CuNi<sub>3</sub>Zn<sub>4</sub> [I4/mmm]
functional: GGA-PBEsol
unit cell volume: 187.3 Å³
number of formula units Z: 2
volume per atom: 11.70 Å³

LiSrN [P4<sub>2</sub>/mmc]
functional: HSE
unit cell volume: 106.9 Å³
number of formula units Z: 2

InScGaAlO6 [R3]
functional: GGA-PBEsol
unit cell volume (hexagonal axes): 319.5 Å³
number of formula units Z: 3
volume per atom: 10.65 Å³

AgAlGeS4 [C2]
functional: HSE
unit cell volume (Z = 6): 960.5 Å³

Ga<sub>5</sub>AlP<sub>6</sub> [R3]
functional: PET-OMat-S (machine-learned potential)
unit cell volume (hexagonal axes, 36 atoms): 752.5 Å³

Cs<sub>3</sub>AuI<sub>2</sub> [I4/mmm]
functional: N12
unit cell volume (12 atoms): 683.7 Å³

Be<sub>2</sub>CdZn<sub>3</sub>Se<sub>6</sub> [P3m1]
functional: r²SCAN
unit cell volume: 261.6 Å³
number of formula units Z: 1
volume per atom: 21.80 Å³

LaSiPS<sub>2</sub> [Cc]
functional: r²SCAN
unit cell volume: 484.6 Å³
number of atoms in the cell: 20
volume per atom: 24.23 Å³

BaMg2Ag [Cmcm]
functional: r²SCAN
unit cell volume: 471.5 Å³
number of atoms in the cell: 16

TaCu<sub>3</sub>Zn<sub>2</sub> [P4/mmm]
functional: MACE-MPA-0 (machine-learned potential)
unit cell volume: 81.74 Å³
number of formula units Z: 1

Ta<sub>5</sub>Sb<sub>4</sub> [I4/m]
functional: r²SCAN
unit cell volume (18 atoms): 379.3 Å³

B<sub>4</sub>NP<sub>2</sub>As [Pmm2]
functional: r²SCAN+rVV10+SOC
unit cell volume: 84.75 Å³
number of atoms in the cell: 8

Y<sub>2</sub>MgAg<sub>3</sub> [P-3m1]
functional: r²SCAN
unit cell volume: 265.2 Å³
number of formula units Z: 2

Zn<sub>4</sub>HfGeSi<sub>2</sub>N<sub>8</sub> [P1]
functional: PET-OMat-S (machine-learned potential)
unit cell volume (16 atoms): 186.1 Å³
volume per atom: 11.63 Å³

alpha-As<sub>2</sub>Se<sub>3</sub>
functional: r²SCAN+D3(BJ)
unit cell volume: 523.4 Å³
number of atoms in the cell: 20

Rh2Si2Se [P21]
functional: r²SCAN+rVV10
unit cell volume (80 atoms): 1258 Å³

K<sub>3</sub>RbAu<sub>2</sub>Sb<sub>2</sub> [Pm]
functional: MACE-MPA-0 (machine-learned potential)
unit cell volume: 284.7 Å³
number of formula units Z: 1

LiBa<sub>2</sub>AgP<sub>2</sub> [P-6m2]
functional: GGA-PBEsol
unit cell volume (6 atoms): 149.5 Å³

Cd<sub>2</sub>OS [I-42d]
functional: MACE-MPA-0 (machine-learned potential)
unit cell volume (Z = 4): 335.8 Å³

Ca2TaPt4Ge3 [P-4m2]
functional: r²SCAN
unit cell volume: 188.3 Å³
number of formula units Z: 1

SrCd<sub>2</sub>PtPb [I4mm]
functional: HSE
unit cell volume: 261.4 Å³
number of formula units Z: 2

Cu<sub>2</sub>CdSnTe<sub>4</sub> [I-42m]
functional: r²SCAN+rVV10
unit cell volume: 475.6 Å³
number of atoms in the cell: 16

Pb<sub>3</sub>CdS<sub>2</sub>Se<sub>2</sub> [R3m]
functional: HSE
unit cell volume (hexagonal axes): 629.0 Å³
number of formula units Z: 3

Ca<sub>2</sub>ZnNAs [P2<sub>1</sub>/m]
functional: r²SCAN
unit cell volume: 196.6 Å³
number of atoms in the cell: 10